Simulation summary

## BaSe₂O₅ (barium diselenite) (space group P2₁/c), p-type carriers
r2SCAN + SOC results
remark: The holes are so heavy that they may hop rather than move in bands, which the calculation assumes
largest ratio of power factor to scattering time at 300 K: 8.8 ×10¹⁰ W/(m K² s)
largest ratio of power factor to scattering time at 600 K: 15 ×10¹⁰ W/(m K² s)
largest ratio of power factor to scattering time at 900 K: 19 ×10¹⁰ W/(m K² s)

## InAl₃N₄ (space group Cm)
r2SCAN results
formation enthalpy: -1.16 eV/atom

## HgZn₂Te₃ (space group C2)
r2SCANh results
computed bandgap: 1.24 eV

## Sc₃AlGe₂ (space group Immm)
r2SCAN results
small-sphere absorption in water over the 400–700 nm range: 14 μm²/μm³
small-sphere absorption in water over the 700–1350 nm range: 5.6 μm²/μm³